When Ga at the Zn position (next to 6 Cu and 8 Zn) in Cu-Zn compound Cu$_4$Zn$_3$ (I4/mmm, no. 139) (1 in every 15 substituted) is calculated with r2SCAN+rVV10, the substitution energy is 0.09 eV.
We ran optB88-vdW on Se at the S position (site 2 of 2) in silver aluminum sulfide (Pna2$_1$, no. 33) (1 in every 16 substituted) (remark: doubtful: it includes the strain energy of another functional's geometry) and found that its substitution energy is 0.64 eV.